Calculated properties

formula  symmetry  method  reciprocal of the direction-averaged inverse hole effective mass [mₑ]
CaMg₂N₂  P3̄m1  PBE+D3  0.431